DFT results

DFT (r2SCAN) gives TiMo₂B₂ (space group P4/mbm) a mean Bader effective charge QB of Ti of 1.32 e, a mean Bader effective charge QB of Mo of 0.38 e and a mean Bader effective charge QB of B of -1.04 e.

r2SCAN+U gives Ba2CoInO5 (space group P21) a mean Bader effective charge QB of Ba of 1.56 e, a mean Bader effective charge QB of Co of 1.55 e, a mean Bader effective charge QB of In of 1.84 e and a mean Bader effective charge QB of O of -1.30 e.